First-principles data

BaO₁₄P₄Ti₂ [C2/c] / r2SCAN+U / second-order elastic constant C46 10.3 GPa
yttrium zirconium niobium nitride Y₃Zr₂NbN₆ [C2/m] / r²SCAN / second-order elastic constant C46 18.8 GPa
hafnium phosphide Hf₃P₂ [Pnma] / r²SCAN / second-order elastic constant C11 270 GPa / second-order elastic constant C12 119 GPa / second-order elastic constant C13 90.1 GPa / second-order elastic constant C22 230 GPa / second-order elastic constant C23 129 GPa / second-order elastic constant C33 257 GPa
SrPdIn4 [Cmcm] / r²SCAN / second-order elastic constant C44 26.7 GPa / second-order elastic constant C55 41.4 GPa / second-order elastic constant C66 25.1 GPa